Simulation summary

r²SCAN with HSE06 band edges predicts that interstitial Ge in AgAlGe2O6 [C2/c] (in equilibrium with the phases into which the crystal would decompose) (remark: further charges may be stable) has a formation energy with the Fermi level at midgap of 6.18 eV. r²SCAN with HSE06 band edges predicts that the Li_Mg defect in MgN2Zn2 [#164] (in equilibrium with the competing phases the host would decompose into) has a formation energy with the Fermi level at midgap of 0.48 eV. r²SCAN with HSE06 band edges gives the Mg_Al defect in AlB3Ba3O9 [#148] (Wyckoff site 3a, (x, y, z) = (0, 0, 0), atomic chemical potentials minimizing the defect formation energy) (remark: further charges may be stable) a formation energy with the Fermi level at midgap of -0.84 eV. r²SCAN with HSE06 band edges gives Ga on Al's site in Ga3Al2P3S3 [Pmm2] (in the growth that favours it most) a formation energy with the Fermi level at midgap of -0.10 eV.